Computed values

Within r2SCAN+rVV10, La8Sb3Te4S (space group R-3m) is found to have a plasma frequency of 2.92 eV, a rms Fermi velocity of 4.64 ×10⁵ m/s, a resistivity times mean free path of 28.6 ×10⁻¹⁶ Ω m², a lowest plasma frequency of 2.80 eV, a highest plasma frequency of 2.97 eV and a resistivity times mean free path along best axis of 27.6 ×10⁻¹⁶ Ω m².
Within DD-RSH-CAM, Mg on In's site in InGa3As4 (space group P-43m) is found to have a transition level above valence band (0/-1) of 0.03 eV and a transition level below conduction band (0/-1) of 1.11 eV.
Within LDA, the neutral In vacancy in rhombohedral In₂Au₂Pd₃ (space group R3̄m, no. 166) (28-atom cell, μi = μi(pure element)) (remark: doubtful: it includes the strain energy of another functional's geometry) is found to have a formation energy of 2.81 eV.
tetragonal NiMgF₄ (space group I4₁md, no. 109) was studied in r2SCAN+U, where its hole mass (in the ab plane) equals 7.9 m_e and its hole mass (along c) equals 8.1 m_e.
Within MACE-MPA-0 (machine-learned potential), tetragonal GaGe₂Sb (space group I4̄2d, no. 122) (remark: without LO-TO splitting) is found to have a highest zone-center phonon of 240 cm-1.
Within r2SCAN+rVV10 shifted to the HSE06 gap, C2H8NNaO6P2 (space group P-1) is found to have a refractive index at 589 nm (at 27° from b) of 1.57, a refractive index at 589 nm (at 30° from c) of 1.60 and a refractive index at 589 nm (at 28° from a) of 1.62.
Within r2SCAN+U+rVV10, tetragonal MnRbI₂Br (space group I4cm, no. 108) is found to have an energy above hull of 53 meV/atom, a density of 4.35 g/cm³ and a formation energy with spin-orbit coupling of -1.262 eV/atom.
Within rev-vdW-DF2, triclinic Ga₂InSc₆Al₃N₁₂ (space group P1̄, no. 2) (remark: doubtful: the cell isn't fully relaxed) is found to have a hole mass (harmonic mean over directions) of 0.644 m_e and an energy of mixing from AlSc2InN4 and AlSc2GaN4 in the P2/m structure of 6.267 meV/atom.